First-principles data

r²SCAN gives the (110) chalcopyrite ZnSiP₂ surface (I4̄2d, No. 122) a surface energy γ of 0.97 J/m2.
r²SCAN predicts that Ga₅InPd₂ (Immm, No. 71) has a mean net atomic charge of Pd from Bader analysis of -0.85 e, a mean net atomic charge of In from Bader analysis of 0.58 e and a mean net atomic charge of Ga from Bader analysis of 0.22 e.
r²SCAN gives Nb₂NiLaN₄ (Cmcm, No. 63) a V/N of 11.7 Å3/atom.
r²SCAN gives AlCoFe₂ (Pmmm, No. 47) a bandwidth of hyperbolic dispersion of 0.00 eV and a mean imaginary dielectric constant ε₂ due to interband transitions at wavelengths of 800 to 2500 nm of 32.